DFT results

| crystal | space group | system | method | remark | Seebeck coefficient at 900 K (doping 1e+18 per cm³) [μV/K] | Seebeck coefficient at 900 K (doping 1e+19 per cm³) [μV/K] | Seebeck coefficient at 900 K (doping 1e+20 per cm³) [μV/K] | Seebeck coefficient at 900 K (doping 1e+21 per cm³) [μV/K] |
|---|---|---|---|---|---|---|---|---|
| zinc fluorotitanate | R-3 | n-type conduction | HSE06 with spin–orbit coupling | The electrons are so heavy that they may hop rather than move in bands, which the calculation assumes | -912 | -714 | -516 | -316 |